{"formula": "TaP₄S₄Cl₅", "sg": "P1̄", "xc": "r²SCAN+rVV10", "effective hole mass 5° away from the [110] direction [m_0]": 1.9, "effective hole mass 14° away from the [11̄0] direction [m_0]": 2.7, "effective mass of holes along c* [m_0]": 47}
{"formula": "Cd₄TeSeS₂", "sg": "I4̄2m", "xc": "r²SCAN+rVV10", "in-plane (ab) hole effective mass [m_0]": 0.61, "hole effective mass along the c axis [m_0]": 0.88}